r2SCAN gives PTe2O7 [Pca21] a unit cell volume (Z = 4) of 555.2 Å³.

MACE-MPA-0+D3(BJ) (machine-learned potential) predicts that La3Sc2N5 [C2/m, #12] has a unit cell volume (20 atoms) of 304.9 Å³.

r2SCAN predicts that V2MoCo [P4/mmm, #123] has a unit cell volume (4 atoms) of 52.64 Å³.

r2SCAN+rVV10 predicts that TaW2Ru [F-43m, #216] has a unit cell volume (Z = 4) of 250.7 Å³ and a volume per atom of 15.67 Å³.

PBEsol predicts that Ge2BiSbTe5 [Cm, #8] has a unit cell volume of 548.5 Å³ and a number of atoms in the cell of 18.

r2SCAN+rVV10 gives Na7Cu2Ag2TlAs4 [P1, #1] a unit cell volume of 347.5 Å³, a number of formula units Z of 1 and a volume per atom of 21.72 Å³.

LDA gives InGe2Te3 [P-3m1, #164] a unit cell volume (6 atoms) of 159.4 Å³.

PBEsol predicts that Sn4ZnTe5 [R-3m, #166] has a unit cell volume (hexagonal axes) of 877.8 Å³ and a number of atoms in the cell of 30.

r2SCAN predicts that BiAlF6 [R-3m, #166] has a unit cell volume (hexagonal axes) of 265.9 Å³, a number of atoms in the cell of 24 and a volume per atom of 11.08 Å³.

r2SCAN+rVV10 gives PtTe [P6_3/mmc, #194] a unit cell volume of 86.48 Å³ and a number of atoms in the cell of 4.

r2SCAN+D3(BJ) gives ZrW2MoSe5S3 [Pm, #6] a unit cell volume of 246.6 Å³ and a number of formula units Z of 1.

PET-MAD-S 1.6 (machine-learned potential) gives K6ZnTe4 [P6_3mc, #186] a unit cell volume of 853.6 Å³ and a number of formula units Z of 2.

OFR2 predicts that Au3PSe4 [Pmn2_1, #31] has a unit cell volume (16 atoms) of 377.7 Å³.

r2SCAN predicts that Ba2Bi2O7 [C2/m] has a unit cell volume of 477.3 Å³ and a number of formula units Z of 2.

r2SCAN gives RhZn2 [Pnma] a unit cell volume (Z = 4) of 162.1 Å³ and a volume per atom of 13.51 Å³.

r2SCAN predicts that Ra2SiSb4 [I-42d] has a unit cell volume of 1073 Å³ and a number of atoms in the cell of 28.

PBEsol gives MgZn2S3 [P31m, #157] a unit cell volume of 243.7 Å³ and a number of atoms in the cell of 12.

r2SCAN+D3(BJ) gives α-arsenic(III) telluride [C2/m, #12] a unit cell volume of 581.8 Å³ and a number of formula units Z of 4.

B3LYP predicts that NdAlO3 [R-3c] has a unit cell volume (hexagonal axes) of 325.5 Å³ and a number of formula units Z of 6.

r2SCAN predicts that Zr6AlGa2N3 [C2/m] has a unit cell volume of 388.5 Å³ and a number of formula units Z of 2.

PBE gives InPN2 [P3m1] a unit cell volume of 63.05 Å³ and a number of atoms in the cell of 4.

r2SCAN predicts that LiZrNO [Pmmn, #59] has a unit cell volume of 87.36 Å³, a number of formula units Z of 2 and a volume per atom of 10.92 Å³.

LDA gives CuInCl4 [P2/m, #10] a unit cell volume of 127.1 Å³ and a number of atoms in the cell of 6.

r2SCAN+rVV10 gives SrCI [C2/m] a unit cell volume (12 atoms) of 378.2 Å³.

r2SCAN predicts that AgGa4 [Ccce, #68] has a unit cell volume (20 atoms) of 370.2 Å³.

PBEsol+D3(BJ) gives Mg2NaAlTe4 [I-42m, #121] (remark: doubtful: it relaxed to a cell whose proportions differ from the given one's by over 8%) a unit cell volume of 508.3 Å³ and a number of atoms in the cell of 16.

PET-OMat-S (machine-learned potential) predicts that DyAgSb2 [P4/nmm, #129] has a unit cell volume of 196.4 Å³ and a number of atoms in the cell of 8.

r2SCAN predicts that NiAs-type RhBi has a unit cell volume (4 atoms) of 84.08 Å³.

r2SCANh predicts that CaHfN2 [R-3m] has a unit cell volume (hexagonal axes) of 155.6 Å³ and a number of atoms in the cell of 12.

PBEsol gives CdZn5Sb4 [P-42m, #111] a unit cell volume of 253.1 Å³, a number of formula units Z of 1 and a volume per atom of 25.31 Å³.

r2SCAN+rVV10 gives LaH(CN2) [Cmcm, #63] a unit cell volume of 262.6 Å³ and a number of formula units Z of 4.

r2SCAN+rVV10 gives RbAuBr3Cl [P-1] a unit cell volume of 374.8 Å³ and a number of atoms in the cell of 12.